Computed values

In2Ga6Se7S (P3m1), +0.5% biaxial strain in the (0001) plane by rVV10 => lowest optical phonon frequency at Γ (imaginary shown as negative) 11.63 1/cm
LiAs3O8 (C2/m), +3% biaxial strain in the (001) plane by G0W0+BSE => binding energy of the lowest zero-momentum exciton 0.613 eV, lowest bright exciton energy 3.504 eV, 589 nm refractive index with excitonic contributions included 1.851
Co$_2$TaTe$_6$ (C2/m) by r2SCAN+rVV10 => cell volume per atom 25 A^3/atom
HfZrMnRh (F-43m) by r²SCAN => mean Bader basin volume V$_{Bader}$ of Hf 13.9 Å³, mean Bader basin volume V$_{Bader}$ of Zr 13.4 Å³, mean Bader basin volume V$_{Bader}$ of Mn 16.8 Å³, mean Bader basin volume V$_{Bader}$ of Rh 22.3 Å³
LiO(0001)/TiO$_2$(101) [P4$_2$/mnm] interface by r2SCAN+rVV10 => interface separation energy 0.531 J/m^2, minimum distance across the interface d$_{min}$ 1.85 Å, interfacial dipole -1.54 eV
IrAsS (Pca2$_1$) by r2SCAN with spin–orbit coupling => Seebeck coefficient at zero doping and T = 900 K -291 uV/K
LaSb3Se6 (P21/m) by r2SCAN+rVV10 => energy above the convex hull 10 meV per atom, cohesive energy 3.68 eV/atom, crystallographic density D$_x$ 5.64 g cm⁻³, formation energy per atom including spin-orbit coupling -0.791 eV/atom
Cs$_4$U(SCN)$_8$ (P4/n) by r2SCAN+rVV10 (remark: without LO-TO splitting) => maximum zone-center phonon frequency (no LO-TO splitting) 2139 1/cm
BaGe7P12 (R-3), electrons by HSE06 with spin–orbit coupling => thermoelectric power (TEP) at 900 K with doping of 1e+18 per cubic centimetre -737 uV/K, thermoelectric power (TEP) at 900 K with doping of 1e+19 per cubic centimetre -539 uV/K, thermoelectric power (TEP) at 900 K with doping of 1e+20 per cubic centimetre -341 uV/K, thermoelectric power (TEP) at 900 K with doping of 1e+21 per cubic centimetre -141 uV/K
Ca$_3$In$_4$Ge$_2$ (P-62m) by r²SCAN => bulk resistivity times mean free path along the axis where the product is largest 23.8 ×10⁻¹⁶ Ω m²
CuMgInTe$_3$ (Cm), In vacancy defect, at the chemical potential limit most favorable to the defect by r2SCAN+rVV10 with HSE06 band edges => formation energy in the -2 charge state with the Fermi level at the valence band maximum 2.92 eV, formation energy in the -3 charge state with the Fermi level at the valence band maximum 4.10 eV
AuInS$_2$ (R-3m) by r2SCAN shifted to the HSE06 gap => index of refraction at 589 nm for light polarized perpendicular to the c-axis 2.65, index of refraction for c-polarized light (589 nm) 3.00
WPdB (Cmcm) by r²SCAN => single-crystal elastic constant C44 170 GPa, single-crystal elastic constant C55 185 GPa, single-crystal elastic constant C66 171 GPa
BaCu2Au3 (P6/mmm) by r²SCAN => bulk resistivity times mean free path along the axis where the product is largest 21.1 ×10⁻¹⁶ Ω m²
4H-silicon carbide, C-site Sr, 2a position with (x, y, z) = (0, 0, 0.19) by DD-RSH-CAM (remark: further charges may be stable) => no-phonon line energy for hole trapping by the defect in charge state +2 1.69 eV, reorganisation energy λ for hole capture by a centre of charge +2 0.27 eV, mean phonon energy E$_{ph}$ for capture of a hole by the +2 charge state 86 meV, lower bound on the HR factor for hole capture at charge +2 3.1, classical NMP hole-capture barrier (initial charge state +2) 1.88 eV, vertical emission energy for radiative hole capture by the +2 state 1.42 eV
ordered ZnSe$_{0.5}$S$_{0.5}$ (P3m1) by r²SCAN => temperature coefficient of the conduction band edge at 300 K (fixed lattice) -0.23 meV/K, CBM ZPR (fixed lattice) -38 meV, CB edge energy shift ΔE$_c$ at 300 K excluding lattice expansion -88 meV
TiV$_2$S$_4$ (C2/m) by r²SCAN => single-crystal elastic constant C11 142 GPa, single-crystal elastic constant C12 45.1 GPa, single-crystal elastic constant C13 61.2 GPa, single-crystal elastic constant C22 144 GPa, single-crystal elastic constant C23 68.2 GPa, single-crystal elastic constant C33 153 GPa
Ba$_2$CaP$_2$ (P2$_1$/c) by r2SCAN+rVV10 => square root of the a-axis mean-square displacement of P at 298 K 0.129 Å, b-axis RMS displacement of P at 298 K 0.124 Å, rms vibrational amplitude of phosphorus in the c direction at 298 K 0.117 Å
Li$_3$PoO$_3$(OH) (P2$_1$/m) by r2SCAN+rVV10 => E$_f$ -1.7 eV/atom
Ca$_8$BiSbTe$_4$Br$_2$ (C222) by r²SCAN => E$_f$ -1.8 eV/atom
ordered MgSe$_{0.25}$Te$_{0.75}$ (R3m), -0.8% (0001) biaxial strain by GW (G₀W₀@r2SCAN) => calculated bandgap 3.5 eV
CrNi$_3$As$_4$ (P2/m) by r²SCAN => calculated bandgap 0.0 eV
Mg$_2$Co$_3$Ga (R-3m), +1% (0001) biaxial strain by SevenNet-l3i5 (machine-learned potential) => lowest optical phonon frequency at Γ (imaginary shown as negative) 101.0 1/cm
Ca$_2$Mg$_2$GeSi (P4mm), Ge vacancy defect, at the chemical potential limit most favorable to the defect by r2SCAN with HSE06 band edges (remark: further charges may be stable) => formation energy in the +2 charge state with the Fermi level at the valence band maximum 0.81 eV, formation energy in the +1 charge state with the Fermi level at the valence band maximum 1.27 eV, formation energy in the 0 charge state with the Fermi level at the valence band maximum 1.75 eV
RuO$_2$(100)/AlSb(110) interface by r2SCAN+rVV10 => minimum distance across the interface d$_{min}$ 1.75 Å, interfacial dipole 1.31 eV
TaB$_2$(10-12)/CdF$_2$(111) stack, coincidence cell 3 by r2SCAN+rVV10 with HSE06 band edges (remark: this method failed a lab check: a barrier's change between two metals on one substrate) => barrier height Φ$_{Bn}$ 0.0452 eV, barrier height Φ$_{Bp}$ 5.18 eV
Rh$_4$TiAl$_5$ (P4/mmm) by PET-OMat-S (machine-learned potential) => elastic constant C$_{44}$ 106.3 GPa, ν (Hill average) 0.266, longitudinal wave speed c$_L$ in a polycrystal 6.316 km s⁻¹, polycrystalline shear wave velocity 3.567 km s⁻¹, Θ$_D$ (elastic) 488.8 K
CsHgGeSe$_3$ (C2/m) by r2SCAN+rVV10 => conduction-band effective mass along b 0.30 m0, electron effective mass at 4° from the c axis 0.40 m0, m$_n$* at 4° to the bc-plane normal 2.7 m0
rutile osmium dioxide, double counting: following, kelvin: 600, wavelength: 633 by r2SCAN+DMFT at 600 K with no U on the anions => E$_g$ from paramagnetic DMFT optics 0.0 eV, reflectivity at 633 nm (DMFT) 65 %, absorption coefficient at a wavelength of 633 nm from dynamical mean-field theory 47.6 per μm, ∫σ$_{DMFT}$(ω)dω/∫σ$_{band}$(ω)dω for ħω below 0.5 eV 92 %, DMFT-calculated solar-weighted absorptance of the optically smooth metal 45 %, light transmittance τ$_v$ (metal film, thickness 10 nm, DMFT) 75 %
SiAsSe (Pnna), holes by r2SCAN with spin–orbit coupling => thermoelectric power (TEP) at 300 K with doping of 1e+18 per cubic centimetre 654 uV/K, thermoelectric power (TEP) at 300 K with doping of 1e+19 per cubic centimetre 456 uV/K, thermoelectric power (TEP) at 300 K with doping of 1e+20 per cubic centimetre 262 uV/K, thermoelectric power (TEP) at 300 K with doping of 1e+21 per cubic centimetre 92 uV/K
Rb$_2$CoI$_4$ (P2$_1$/m) by r2SCAN+U+rVV10 => magnitude of the Co spin magnetic moment with spin-orbit coupling 2.57 μ_B
La$_3$Cu$_2$Ga$_9$ (Immm) by r²SCAN => Ga 4s orbital occupancy per atom 1.1, centroid of the occupied Ga 4s PDOS (E$_F$ = 0) -6.54 eV, Ga 4p orbital occupancy per atom 2.1, centroid of the occupied Ga 4p PDOS (E$_F$ = 0) -3.16 eV